Computed values

Fm-3m NiSi2(111) on Fm-3m Pt(111)
functional: r²SCAN+rVV10
work of interfacial separation: 4.09 J m-2
shortest distance across the interface: 2.24 Å
contact potential difference Φ(NiSi₂) − Φ(Pt): -1.20 eV

Mg3Pd5Ag (P63/mcm)
functional: r2SCAN
spectral reflectance R(λ) at 450 nm: 53 %
spectral reflectance R(λ) at 550 nm: 58 %
spectral reflectance R(λ) at 633 nm: 58 %
spectral reflectance R(λ) at 650 nm: 59 %

monoclinic BaAu₂(SO₄)₄ (C2/m, #12)
functional: r2SCAN
electron effective mass: 21.00 mₑ

Sc2NS (P63/mmc), (11-20) surface, 5.0 Å film
functional: r²SCAN+D3(BJ)
surface energy σ: 2.06 J m-2

cubic RhCoZnGa (F4̄3m, #216), In_Ga, on 1 of 8 sublattice sites
functional: r2SCAN
ΔE_sub: 0.98 eV

CaCO3 (R32)
functional: RS-DDH
calculated direct band gap: 9.162 eV

hexagonal VRuP (P6̄2m, #189)
functional: r2SCAN
remark: With all its spins parallel, the crystal lies 32 meV per spin above this order in r2SCAN, which is far less than in the model. So its spins don't follow the model, and none of these values can be relied on
mean V spin magnetic moment including the spin polarization it induces: 1.79 μ_B

monoclinic NiCoS₄ (P2/m, #10)
functional: r²SCAN+rVV10
PDOS(EF) of nickel 3d orbitals per eV per atom of Ni: 0.15
PDOS(EF) of cobalt 3d orbitals per eV per atom of Co: 0.38
PDOS(EF) of sulfur 3p orbitals per eV per atom of S: 0.24